DFT results

Formula & Space group & System & Functional & Remark & Result & expt. \\
\hline
tetragonal AgCuIn2Te4 & No. 121 & - & N12 & - & lowest optical phonon at the zone centre (negative if imaginary) 39.08 cm⁻¹ & - \\
CaSn5Se6 & C2/m & - & r2SCAN+rVV10 & - & electron density of states mass 0.19 m_e; effective density of conduction states at 300 K 2.1e+18 per cm³; distance to the next conduction band 0.64 eV; hole mass 0.16 m_e; hole density of states mass 0.20 m_e; effective density of valence states at 300 K 2.3e+18 per cm³ & - \\
BaThBr6 & Pmma & Se on Br's site, site 4i at 0.07 0 0.86, in the growth that favours it most & r2SCAN+rVV10 with HSE06 band edges & - & formation energy with Fermi level in mid gap 0.65 eV & - \\
tetragonal Y5Bi4Te & No. 87 & - & r2SCAN+rVV10 & - & interband ε2 (0.5 eV) 0.85; interband ε2 (0.75 eV) 0.62; interband ε2 (1 eV) 2.5; interband ε2 (1.25 eV) 6.2; interband ε2 (1.5 eV) 7.7; interband ε2 (2 eV) 11 & - \\
monoclinic C9H18ClNO2 & No. 4 & - & r2SCAN+rVV10 & - & hole mass (along b) 15 m_e; hole mass (at 2° from a) 17 m_e & - \\
AgSn5Te6 & C2/m & - & r2SCAN+rVV10 & - & elastic constant (C11) 77.2 GPa; elastic constant (C12) 32.8 GPa; elastic constant (C13) 41.5 GPa; elastic constant (C22) 73.0 GPa; elastic constant (C23) 39.4 GPa; elastic constant (C33) 67.0 GPa & - \\
Pt4Zn3Ga & I4/mmm & - & r2SCAN & - & shear modulus 73.8 GPa; Young's modulus 197 GPa; Poisson ratio 0.34; density 15.2 g/cm³; hydrostatic bulk modulus 199 GPa; universal anisotropy index 0.41 & - \\
MgRuIn & Amm2 & -3.6% biaxial strain in the (001) plane, other dimensions held & LDA+SOC & - & density of states within about 0.2 eV of the Fermi level 0.428 states/eV per atom & - \\
monoclinic Ag2CS3 & No. 11 & - & PBEsol & - & calculated band gap 0.00 eV & - \\
hexagonal BaSrIn2Sn2 & No. 194 & - & r2SCAN & - & bulk modulus 35 GPa & - \\
α-thorium dicarbide & - & - & r2SCAN & - & energy of formation -0.39 eV per atom & formation enthalpy -117 kJ/mol (α, monoclinic) \\
monoclinic lithium propionate & No. 14 & - & r2SCAN+rVV10 & - & elastic constant (C46) 2.3 GPa & - \\
hexagonal W3Se4S2 & No. 187 & - & r2SCAN and r2SCAN+rVV10 & - & largest Pockels coefficient 0.08 pm/V; largest n3r 4.06 pm/V; largest n3r over the permittivity along the field 0.30 pm/V & - \\
monoclinic Li2SnSe3 & No. 9 & Sb_Sn defect & r2SCAN+rVV10 with HSE06 band edges & - & emission width at 300 K (electron capture at charge +1) 0.39 eV & - \\
trigonal CrAlF6 & No. 163 & V_F (q = 0) defect, 48-atom cell & r2SCAN & - & mean outward shift of the defect site's first shell of neighbours 0.112 Å; largest shift of a host atom 0.245 Å & - \\
tetragonal PtNiCu3Al5 & No. 99 & - & MS-B86bl & doubtful: it includes the strain energy of another functional's geometry & energy of formation -0.50 eV per atom & - \\
orthorhombic Hf2ZrNi4Ge4 & No. 71 & - & r2SCAN & - & states at Fermi level with spin-orbit coupling 0.27 per eV per atom & - \\
HfNbMo6 & Amm2 & - & r2SCAN & - & states at the Fermi level 0.54 per eV per atom & - \\
SrPbSiO4 & P212121 & - & r2SCAN & - & strongest Raman line 236 cm-1; strongest Raman line percent of area 23; strongest Raman line efficiency 180 ×10⁻⁹ per cm per sr; total Raman efficiency 760 ×10⁻⁹ per cm per sr; mean electronic permittivity 3.86 & - \\
rhombohedral strontium hafnate & No. 167 & - & r2SCAN & - & electrons per atom (filled shells, Hf 5d) 1.8; band centre from the valence band top (filled shells, Hf 5d) -2.72 eV; electrons per atom (filled shells, O 2p) 5.1; band centre from the valence band top (filled shells, O 2p) -1.67 eV & - \\
cubic V6GeP & No. 200 & - & r2SCAN & - & electrons per atom (filled shells, P 3p) 3.8; band centre from the Fermi level (filled shells, P 3p) -4.82 eV & - \\
hexagonal W3MoSe4S4 (0001) surface & No. 187 & terminated by S over W, S, Se and Mo, from the bulk band edges & r2SCAN+rVV10 & - & surface electron affinity 4.36 eV & - \\
monoclinic AgPbCl3 & No. 8 & - & r2SCAN+rVV10 & - & field gradient Vzz (Ag) -2.75 ×10²¹ V/m²; field gradient's asymmetry (Ag) 0.42; field gradient Vzz (Pb) 3.24 ×10²¹ V/m²; field gradient's asymmetry (Pb) 0.36 & - \\
NiV2Te6 & C2/m & - & r2SCAN+rVV10 & - & bulk modulus 34 GPa & - \\